DFT results

## SnSr$_2$F$_6$ (C2/m)
PET-MAD corrected by r2SCAN+rVV10, by classical dynamics results
log₁₀ D*_F (800 K, perfect crystal, MD with DFT-corrected potential, value or upper limit): -5.35 cm²/s
log₁₀ σ_F (ionic, 800 K, perfect crystal, value or upper limit): -0.07 log₁₀ of S/cm